When W2MoCo3 (space group Pmm2) ((010) plane strained biaxially by +1.2%) is calculated with PET-OMat-S (machine-learned potential), the energy relative to the unstrained structure is 2.208 meV/atom and the average in-plane normal stress (+ tensile, − compressive) is 1.967 GPa.
We ran mTASK on Y2S2Te (space group P-3m1) and found that its hole eff. mass (directional harmonic avg.) is 0.437 m_0.
We ran r²SCAN on ThSi2-type YSi2 (space group I4_1/amd) and found that its 450 nm reflectance is 55 %, its 550 nm reflectance is 64 %, its 633 nm reflectance is 66 % and its 650 nm reflectance is 67 %.
When V2AuC (space group R-3m) is calculated with r²SCAN, the rigidity modulus is 102 GPa, the Young's modulus is 262 GPa, the Poisson's coefficient ν is 0.28, the density ρ is 10.4 g/cc, the bulk modulus of elasticity is 202 GPa and the universal elastic anisotropy (AU) is 0.33.